With r2SCAN+rVV10, we obtain for NiAs-type nickel monosulfide a cell volume V (4 atoms) of 55.48 Å³.
With PBEsol, we obtain for TaRuO$_{4}$ (space group No. 65) a cell volume of 133.1 Å³ and a number of atoms in the cell of 12.
Calculations on InGaAl2N4 (space group P3m1) with MACE-MPA-0 (machine-learned potential) yield a cell volume V (8 atoms) of 97.35 Å³.
With PBE0, we obtain for Cs$_{5}$AgO$_{2}$Te (space group No. 123) a volume of the unit cell (9 atoms) of 355.9 Å³.